r²SCAN predicts that HfMnSiH (P4/nmm) has a magnetic moment of 0.6 μ_B/atom. r2SCAN+rVV10 predicts that CsRbMgCrH<sub>6</sub> (P3m1) (AFM, alternating (10-10) planes) has a magnetic moment of 0.0 μ_B/atom. r2SCAN+U gives CsTiW<sub>2</sub>O<sub>8</sub> (C2/m) a magnetic moment of 0.0 μ_B/atom. r2SCAN+rVV10 gives In<sub>3</sub>GaBi<sub>4</sub> (P-43m) a magnetic moment of 0.0 μ_B/atom. HSE06 predicts that B2 NdHg (remark: doubtful: the run may have ended in a false, metastable or unconverged electronic or spin state) has a magnetic moment of 2.0 μ_B/atom. rMS-RPBEl predicts that a (1 1 0) slab of FePd<sub>2</sub>Au (P4/mmm) (3.9 Å thick layer) has a magnetic moment of 1.0 μ_B/atom. B3LYP predicts that BaTm2CuO5 (Pnma) (remark: in its own antiferromagnetic order; 4f moments left out) has a magnetic moment of 0.0 μ_B/atom. r2SCAN+rVV10 gives K<sub>3</sub>U<sub>2</sub>VTe<sub>6</sub> (C2/m) a magnetic moment of 0.7 μ_B/atom. HSE06 gives NaSrRuSiO6 (F-43m) a magnetic moment of 0.0 μ_B/atom. r²SCAN gives Y3Bi2Cu4O6 (P-3m1) a magnetic moment of 0.0 μ_B/atom. r²SCAN predicts that Nd2Tb4O8(O2) (C2/m) (remark: 4f moments left out) has a magnetic moment of 0.0 μ_B/atom. HSE06 gives Ba<sub>2</sub>RuFeO<sub>6</sub> (Fm-3m) (+0.75% [111] uniaxial strain) a magnetic moment of 0.8 μ_B/atom. r²SCAN predicts that WMoCo<sub>6</sub> (P-6m2) has a magnetic moment of 0.0 μ_B/atom. r²SCAN gives iron(III) selenite (P6<sub>3</sub>/m) (remark: in its own antiferromagnetic order) a magnetic moment of 0.0 μ_B/atom. LDA+U predicts that BaMnZnF<sub>6</sub> (P312) has a magnetic moment of 0.6 μ_B/atom. LDA gives VReFe4 (F-43m) a magnetic moment of 0.5 μ_B/atom.